Calculated properties

- orthorhombic lanthanum indate (Pnma, #62): r2SCAN+rVV10 magnetic moment 0.00 μB/formula unit
- Ba3MgNb32O56 (P1, #1): r2SCAN meta-GGA magnetic moment 0.00 μB/formula unit
- Rb2CuRhI6 (Fm-3m, #225): r2SCAN+rVV10 magnetic moment 0.00 μB/formula unit
- NaBa2AgTe2F2 (P-4m2, #115): HSE06 hybrid DFT magnetic moment 0.00 μB/formula unit
- VPd2 (Immm): r2SCAN meta-GGA magnetic moment 0.00 μB/formula unit
- Sr3CaNb4Si2O14 (P2_1, #4): SCAN magnetic moment 0.00 μB/formula unit
- ZnAlAsTe (P-421m): r2SCAN meta-GGA magnetic moment 0.00 μB/formula unit
- MoFeIr2 (Pmmm, #47): TM (remark: not the ground state) magnetic moment 2.49 μB/formula unit
- MnS2 (manganese disulfide) (R-3m, #166): DFT-LDA (remark: other calculations of this phase find no net moment) magnetic moment 2.71 μB/formula unit
- perovskite potassium nickel trifluoride: revPBE (remark: in its own antiferromagnetic order) magnetic moment 0.00 μB/formula unit
- Ir2AlSb3Te2 (Pc, #7): r2SCAN meta-GGA magnetic moment 0.00 μB/formula unit
- MgZnSnIrSbO8 (P2_1, #4): HSE06 hybrid DFT magnetic moment 0.00 μB/formula unit
- Na2CrPuSe4 (P2/m, #10): r2SCAN meta-GGA magnetic moment 8.0 μB/formula unit
- PrYAl6 (P-6m2, #187): r2SCAN meta-GGA (remark: 4f moments left out) magnetic moment 0.00 μB/formula unit
- LaV2O6 (C2/m): r2SCAN meta-GGA (remark: another spin order may be lower) magnetic moment 1.00 μB/formula unit
- AgGd2Ge2 (P4/mbm, #127): GGA-PBE (remark: another spin order may be lower) magnetic moment 14.35 μB/formula unit
- CrNi8 (I4/mmm, #139): r2SCAN meta-GGA magnetic moment 7.19 μB/formula unit
- Ti4Zn3Hg (I4/mmm, #139): HSE06 hybrid DFT (remark: another spin order may be lower) magnetic moment 3.94 μB/formula unit
- 1T-chromium diselenide: vdW-DF-cx magnetic moment 0.00 μB/formula unit
- CuSb2Te (P-3m1): r2SCAN+D4 magnetic moment 0.00 μB/formula unit
- copper metaborate CuB2O4: r2SCAN+U (remark: the magnetic order is undecided) magnetic moment 0.67 μB/formula unit
- Ni8Sb (I4/mmm, #139): PBEsol+SOC magnetic moment 1.76 μB/formula unit
- BaCdSe2 (Pnma, #62): LAK magnetic moment 0.00 μB/formula unit
- NiCr2TiO6 (R3, #146): optB88-vdW magnetic moment 4.0 μB/formula unit
- La3Pd8Bi4 (Fm-3m, #225): r2SCAN meta-GGA magnetic moment 0.00 μB/formula unit
- AcPoCl (Pnma, #62): r2SCAN+rVV10 magnetic moment 0.00 μB/formula unit
- C15 ZrFe2: RPBE magnetic moment 3.20 μB/formula unit
- Ga3P6N13 (R3m, #160): r2SCAN meta-GGA magnetic moment 0.00 μB/formula unit
- BaAl4GeTe8 (C2): r2SCAN meta-GGA magnetic moment 0.00 μB/formula unit
- Li3BaMnN3 (R-3, #148): r2SCAN meta-GGA magnetic moment 0.00 μB/formula unit
- Ag6HgAl6O13 (P-1, #2): r2SCAN meta-GGA magnetic moment 0.00 μB/formula unit
- CoAg2Cu2 (I4/mmm, #139): r2SCAN meta-GGA (remark: another spin order may be lower) magnetic moment 1.78 μB/formula unit